DFT results

- In$_2$CaP$_2$ (space group R-3m): r2SCAN+rVV10 and r2SCAN electron Frohlich coupling 0.377, electron polaron binding 15 meV, electron polaron mass 0.28 m_e, hole Frohlich coupling 0.401, hole polaron binding 16 meV, hole polaron mass 0.23 m_e
- PbCd5Te6 (space group R3): SevenNet-0 (machine-learned potential) lowest optical phonon at the zone centre (negative if imaginary) 25.31 cm⁻¹